Simulation summary

crystal, symmetry, method, calculated maximum gap around the Fermi energy [eV], calculated occupied-unoccupied gap [eV]
As1 Cs1 Mg4 P2, P4/mmm, B1WC, 1.996, 1.996